First-principles data

Q: What does r2SCAN+rVV10 give for PtTaTe2 in P21/c?
A: The energy above hull is 126 meV/atom, the cohesive energy is 5.27 eV/atom, the states at Fermi level is 0.53 per eV per atom, the unenhanced Sommerfeld coefficient is 5.00 mJ/(mol K²), the density is 10.7 g/cm³ and the formation energy with spin-orbit coupling is -0.382 eV/atom.

Q: What does r2SCAN give for Ir2SmSi2 in I4/mmm (remark: 4f levels left out)?
A: The energy above hull is 0.0 meV/atom, the states at Fermi level is 0.38 per eV per atom, the unenhanced Sommerfeld coefficient is 4.50 mJ/(mol K²), the density is 11.71 g/cm³ and the formation energy with spin-orbit coupling is -1.154 eV/atom.